Formula  Symmetry  Functional  Remark  Result
ordered Sn0.5Ge0.25Si0.25  R3m  r2SCAN+rVV10  -  cell volume (hexagonal axes) 334.3 Å³; number of atoms in the cell 12; volume per atom 27.86 Å³
SeOF2  P21/m  optB86b-vdW  -  cell volume 125.4 Å³; number of formula units Z 2
GeSi3  P3m1  DFT-PBEsol  -  unit-cell volume (4 atoms) 84.17 Å³; volume per atom 21.04 Å³
In6P2As3Sb  Cm  GFN1-xTB (tight binding)  -  cell volume V (24 atoms) 680.5 Å³
YNi4Al  Cmmm  GAM  -  conventional cell volume (12 atoms) 172.6 Å³
Ge2Bi2STe4  Cm  PET-OMAD-S (machine-learned potential)  -  unit cell volume (18 atoms) 538.4 Å³
Cs13S2  R-3  DFT-r2SCAN  -  volume of the conventional unit cell (hexagonal axes, 45 atoms) 4052 Å³
ZrV2NiSi2  R-3m  SevenNet-l3i5 (machine-learned potential)  doubtful: it relaxed to a cell whose proportions differ from the given one's by over 8%  cell volume (hexagonal axes, 18 atoms) 293.6 Å³
Dy2S2Te  I4/mmm  DFT-PBEsol  -  conventional cell volume (Z = 2) 254.5 Å³
Li3Ag  Fm-3m  PET-OMat-S (machine-learned potential)  -  unit-cell volume 268.5 Å³; number of atoms in the cell 16
ScAg2InO4  P-3m1  PET-OMAD-S+D3(BJ) (machine-learned potential)  -  unit-cell volume (8 atoms) 110.2 Å³
HfMo2  Fd-3m  DFT-HSE06  -  cell volume V (24 atoms) 427.5 Å³; volume per atom 17.81 Å³
Mg17NiZn11  Cm  DFT-PBE  -  unit-cell volume 1070 Å³; number of formula units Z 2
CoRuPS  Pmn21  DFT-r2SCAN  -  unit cell volume 109.0 Å³; number of atoms in the cell 8
ZnSnPBi  Cc  DFT-r2SCAN  -  unit cell volume (Z = 4) 445.0 Å³; volume per atom 27.81 Å³
NiAsS  P213  DFT (LDA)  -  volume of the unit cell 172.2 Å³; number of atoms in the cell 12